Computed values

r2SCAN+rVV10 and r2SCAN gives ZnTe in P6422 (remark: signs depend on the cell's orientation) a piezoelectric stress coefficient (e14) of 0.50 C/m².
RPA@r2SCAN gives ordered Fe<sub>2</sub>TiSi<sub>0.5</sub>Ge<sub>0.5</sub> in P4/mmm (superlattice with 1/1 periodicity) an energy of formation of -0.49 eV per atom.
r2SCAN predicts that Zr<sub>6</sub>C<sub>5</sub>O in C2/m has a plasma frequency of 4.70 eV, a rms Fermi velocity of 7.20 ×10⁵ m/s, a resistivity times mean free path of 16.4 ×10⁻¹⁶ Ω m², a lowest plasma frequency of 4.48 eV, a highest plasma frequency of 4.83 eV and a resistivity times mean free path along best axis of 15.6 ×10⁻¹⁶ Ω m².
HSE06 predicts that C<sub>12</sub>H<sub>18</sub>N<sub>2</sub>O<sub>2</sub> in C2/c has a calculated least direct gap of 4.25 eV and a calculated band gap with spin-orbit coupling of 4.21 eV.
rev-vdW-DF2 predicts that Mo<sub>2</sub>Ga<sub>2</sub>C in P6<sub>3</sub>/mmc has a density of states within about 0.2 eV of the Fermi level of 0.420 states/eV per atom.
r2SCAN gives Sc<sub>12</sub>Ni<sub>6</sub>Pd in Im-3 a states at the Fermi level per eV per atom of its element (Sc 3d) of 0.98, a states at the Fermi level per eV per atom of its element (Ni 3d) of 0.33 and a states at the Fermi level per eV per atom of its element (Pd 4d) of 0.049.
r2SCAN+U gives LaV(PO<sub>4</sub>)<sub>2</sub> in C2/m (remark: has imaginary modes) a most imaginary phonon frequency of -73 cm-1, a highest phonon frequency of 1218 cm-1 and a highest longitudinal phonon frequency at gamma of 1183 cm-1.
r2SCAN gives Sr<sub>2</sub>Mg<sub>5</sub>Zn<sub>12</sub> in R-3m a width of hyperbolic range of 0.00 eV and a mean interband ε2 from 800 to 2500 nm of 69.